Calculated properties

rev-vdW-DF2 predicts that Sc2PbS in R3m has a calculated density of 6.47 g/cc, a formation energy ΔE_cp relative to the most competing phases of 33 meV per atom and a density of states at the Fermi level of 0.59 per eV per atom.
r2SCAN+rVV10 gives InZrSbO6 in Pnc2 a calculated density of 6.44 g/cc, a formation energy ΔE_cp relative to the most competing phases of 34 meV per atom and a cohesive energy E_c of 5.60 eV/atom.
r2SCAN+U gives PbCrO3 in Pm-3m a calculated density of 8.91 g/cc.
r2SCAN-L gives Ca2Cu3Ga6 in P-62m a calculated density of 5.66 g/cc and a density of states at the Fermi level of 0.35 per eV per atom.
r²SCAN predicts that Y3Cu in Pnma has a calculated density of 4.96 g/cc.
r2SCAN+rVV10 predicts that sulvanite Cu3NbTe4 in P-43m has a calculated density of 6.38 g/cc, a formation energy ΔE_cp relative to the most competing phases of -80 meV per atom and a cohesive energy E_c of 3.95 eV/atom.
r²SCAN predicts that NdYBI2Br6 in P1 has a calculated density of 3.49 g/cc and a formation energy ΔE_cp relative to the most competing phases of 42 meV per atom.
r²SCAN predicts that LiEuSn in P-6m2 has a calculated density of 5.80 g/cc, a formation energy ΔE_cp relative to the most competing phases of -7 meV per atom, a cohesive energy E_c of 2.99 eV/atom and a density of states at the Fermi level of 0.93 per eV per atom.
r²SCAN gives amorphous Co56B31W13 (remark: a learned potential made the glass) a mass density (ρ) of 10.3 g/cc.
r²SCAN gives Hg2CdSe3 in Cc a calculated density of 7.10 g/cc, a formation energy ΔE_cp relative to the most competing phases of 8 meV per atom, a cohesive energy E_c of 2.02 eV/atom and a density of states at the Fermi level of 0.00 per eV per atom.
r²SCAN gives La4O4Te3 in Amm2 a calculated density of 6.43 g/cc.
r2SCAN+rVV10 gives glassy germanium-antimony-tellurium (10 at.% Ge, 8 at.% Sb and 82 at.% Te) (remark: a learned potential made the glass) a mass density (ρ) of 5.679 g/cc, a Young's modulus (Y) of 19.460 GPa, a CN_avg of 2.447, a mean bond length ⟨d⟩ of 2.800 Å and a formation energy of 0.085 eV/atom.